## C12H12Cl6Cu2Zr (space group P21/m)
DFT-HSE06 results
calculated band gap: 3.11 eV

## C18H17FO4 (space group P-1)
DFT-HSE06 results
calculated band gap: 2.54 eV

## AlCu2(0 0 1) surface (space group Cmcm), 10.6 Å film
DFT-PBEsol results
calculated band gap: 0.00 eV

## InNbO4 (space group P2/c)
GW (G₀W₀@HSE06) results
calculated band gap: 5.37 eV

## In4Rb (space group I4/mmm)
HSEsol results
calculated band gap: 0.00 eV

## PtLa4 (space group I4/m)
DFT-r2SCAN results
calculated band gap: 0.00 eV

## InCd2AgS4 (space group I-42m), at 3 GPa
evGW0@PBEsol results
calculated band gap: 1.66 eV

## MgSc3S (space group Cmmm)
BEEF-vdW results
calculated band gap: 0.00 eV

## TaNiF6 (space group Fm-3m)
PBEsol+DMFT results
calculated band gap: 0.00 eV

## AlCdCuS3(0 1 0) surface (space group Cm), 5.7 Å film
DFT-HSE06 results
calculated band gap: 2.28 eV

## ZnMoO4 (space group P2/c), +3% uniaxial strain along [001]
TASK results
calculated band gap: 3.03 eV
experiment: unstrained ZnMoO4 (wolframite, P2/c): band gap = 3.22 eV

## SnPtGe (space group F-43m)
DFT-HSE06 results
calculated band gap: 0.00 eV

## Cu3PtTa2 (space group R-3m), on the lattice of Ta2PtAl3
HSEsol results
calculated band gap: 0.00 eV

## IrRuO4 (space group I41md)
r²SCAN+D3(BJ) results
calculated band gap: 0.00 eV

## aluminum phosphide (space group P42/mnm), -1.5% uniaxial strain along [001]
DFT-HSE06 results
calculated band gap: 2.50 eV
experiment: unstrained AlP (F-43m): band gap = 2.45 eV (300 K, indirect)

## AgRu4Ti5 (space group P4/mmm)
DFT-r2SCAN results
calculated band gap: 0.00 eV